Computed values

| Formula | Space group | Functional | Result |
|---|---|---|---|
| rhombohedral Mo3 Ni1 Ta2 | R-3m, No. 166 | DFT-PBEsol | cell volume (hexagonal axes) 279.8 Å³; number of atoms in the cell 18; volume per atom 15.54 Å³ |
| antiferroelectric KCN | - | DFT-r2SCAN | unit cell volume (6 atoms) 135.1 Å³; volume per atom 22.52 Å³ |
| InAuO | Cmme | MACE-MPA-0 (machine-learned potential) | unit cell volume (12 atoms) 258.8 Å³ |
| monoclinic Cr1 O3 V1 | P2/c, No. 13 | r2SCAN+U | cell volume 198.6 Å³; number of formula units Z 4; volume per atom 9.930 Å³ |
| orthorhombic Mo1 Pd5 | Cmmm, No. 65 | MEAM (force field) | unit-cell volume 177.4 Å³; number of atoms in the cell 12 |
| PbSi2O5 | Pmn21 | DFT-r2SCAN | conventional cell volume (Z = 2) 234.2 Å³ |
| monoclinic Ca3 Pd1 Si3 | C2/m, No. 12 | DFT-r2SCAN | cell volume 606.2 Å³; number of formula units Z 4 |
| Ce3CBi | Pm-3m | DFT-r2SCAN | unit-cell volume 130.1 Å³; number of formula units Z 1 |
| monoclinic Ba5 Pt5 Zn2 | C2/m, No. 12 | DFT-r2SCAN | unit cell volume 665.5 Å³; number of formula units Z 2 |
| trigonal Mg1 S3 Te1 Zn3 | P3m1, No. 156 | r2SCAN+rVV10 | cell volume 178.1 Å³; number of formula units Z 1; volume per atom 22.26 Å³ |
| monoclinic Cr2 K1 Li2 Na1 Se8 Ti2 | C2/m, No. 12 | SevenNet-0 (machine-learned potential) | unit cell volume 668.1 Å³; number of atoms in the cell 32 |
| In3Ga2P3Sb2 | R3m | DFT-r2SCAN | cell volume V (hexagonal axes) 810.6 Å³; number of formula units Z 3 |